We ran DFT (r2SCAN) on HfY (space group P-6m2) and found that its energy above hull is 204 meV/atom, its cohesive energy is 5.04 eV/atom, its states at Fermi level is 1.33 per eV per atom, its unenhanced Sommerfeld coefficient is 6.28 mJ/(mol K²), its density is 8.32 g/cm³ and its formation energy with spin-orbit coupling is 0.202 eV/atom. We ran DFT (r2SCAN) on Rh2Zr6N (space group C2/m) and found that its energy above hull is 10 meV/atom, its cohesive energy is 6.39 eV/atom, its states at Fermi level is 0.87 per eV per atom, its unenhanced Sommerfeld coefficient is 18.45 mJ/(mol K²) and its density is 7.52 g/cm³. When BaAg2Ga5 (space group Immm) is calculated with DFT (r2SCAN), the energy above hull is 99 meV/atom, the cohesive energy is 2.97 eV/atom, the states at Fermi level is 0.33 per eV per atom, the unenhanced Sommerfeld coefficient is 6.32 mJ/(mol K²) and the density is 6.91 g/cm³. When Al4Au4Pd3 (space group Immm) is calculated with DFT (r2SCAN), the energy above hull is 68 meV/atom, the cohesive energy is 4.20 eV/atom, the states at Fermi level is 0.25 per eV per atom, the unenhanced Sommerfeld coefficient is 6.6 mJ/(mol K²), the density is 11.55 g/cm³ and the formation energy with spin-orbit coupling is -0.540 eV/atom. We ran DFT (r2SCAN) on Al3Ga4La2 (space group Cmce) and found that its energy above hull is 88 meV/atom, its cohesive energy is 3.85 eV/atom, its states at Fermi level is 0.37 per eV per atom, its unenhanced Sommerfeld coefficient is 7.83 mJ/(mol K²) and its density is 5.66 g/cm³. We ran DFT (r2SCAN) on Ba8Pd2PtIn (space group P2/m) and found that its energy above hull is 69 meV/atom, its cohesive energy is 3.17 eV/atom, its states at Fermi level is 0.57 per eV per atom, its unenhanced Sommerfeld coefficient is 16.2 mJ/(mol K²), its density is 4.65 g/cm³ and its formation energy with spin-orbit coupling is -0.440 eV/atom. When Zn4Ca (space group Cmcm) is calculated with DFT (r2SCAN), the energy above hull is 25 meV/atom, the cohesive energy is 1.84 eV/atom, the states at Fermi level is 0.49 per eV per atom, the unenhanced Sommerfeld coefficient is 5.75 mJ/(mol K²) and the density is 5.40 g/cm³. When Ga4Cu3Zr2 (space group Cmce) is calculated with DFT (r2SCAN), the energy above hull is 7 meV/atom, the cohesive energy is 4.26 eV/atom, the states at Fermi level is 0.32 per eV per atom, the unenhanced Sommerfeld coefficient is 6.75 mJ/(mol K²) and the density is 7.81 g/cm³. We ran DFT (r2SCAN) on ZrPtSn (space group P63mc) and found that its energy above hull is 186 meV/atom, its cohesive energy is 5.84 eV/atom, its states at Fermi level is 0.14 per eV per atom, its unenhanced Sommerfeld coefficient is 0.99 mJ/(mol K²), its density is 10.9 g/cm³ and its formation energy with spin-orbit coupling is -0.956 eV/atom. We ran DFT (r2SCAN) on IrZrMgSc (space group F-43m) and found that its energy above hull is 95 meV/atom, its cohesive energy is 5.17 eV/atom, its states at Fermi level is 0.18 per eV per atom, its unenhanced Sommerfeld coefficient is 1.68 mJ/(mol K²), its density is 7.79 g/cm³ and its formation energy with spin-orbit coupling is -0.537 eV/atom. When AlNi4Si (space group Pmc2_1) is calculated with DFT (r2SCAN), the energy above hull is 0.0 meV/atom, the cohesive energy is 5.01 eV/atom, the states at Fermi level is 0.34 per eV per atom, the unenhanced Sommerfeld coefficient is 4.86 mJ/(mol K²) and the density is 7.36 g/cm³. When Au2AcKAs2 (space group P-3m1) is calculated with r2SCAN+rVV10, the energy above hull is 0.0 meV/atom, the cohesive energy is 3.97 eV/atom, the states at Fermi level is 0.05 per eV per atom, the unenhanced Sommerfeld coefficient is 0.72 mJ/(mol K²), the density is 8.62 g/cm³ and the formation energy with spin-orbit coupling is -0.888 eV/atom.